DFT results

We ran WC on tetragonal Mg₇InSn₂ (I4/mmm, tetragonal) and found that its density of states within about 0.2 eV of the Fermi level is 0.245 states/eV per atom.
We ran LDA on tetragonal YCu₂GeAs (I4mm, tetragonal) (lattice parameters set to YRu₂GeAs values) (remark: doubtful) and found that its density of states within about 0.2 eV of the Fermi level is 0.447 states/eV per atom.
When monoclinic Cu₃Ni₃Sn₂ (Pm, monoclinic) is calculated with PBEsol, the density of states within about 0.2 eV of the Fermi level is 0.484 states/eV per atom.
When hexagonal CaInSn (P6₃/mmc, hexagonal) (pressurized to 1.5 GPa) is calculated with r²SCAN, the density of states within about 0.2 eV of the Fermi level is 0.307 states/eV per atom.
We ran SG4 on tetragonal TaPd₆Al (P4/mmm, tetragonal) and found that its density of states within about 0.2 eV of the Fermi level is 0.121 states/eV per atom.
We ran optPBE-vdW on the (10-10) trigonal Hf₂Ni₄ZnIn surface (P-3m1, trigonal) (3.6 Å thick film) and found that its density of states within about 0.2 eV of the Fermi level is 0.935 states/eV per atom.
We ran AM05 on cubic TaMn₂Ga (Fm-3m, cubic) and found that its density of states within about 0.2 eV of the Fermi level is 0.796 states/eV per atom, its mean Fermi velocity is 2.175 10⁵ m/s, its spin polarisation near the Fermi level is -90.36 % and its largest spin moment on one atom is 1.106 μB.
We ran r²SCAN on V2SiP2S2 (P-6m2) and found that its density of states within about 0.2 eV of the Fermi level is 0.448 states/eV per atom.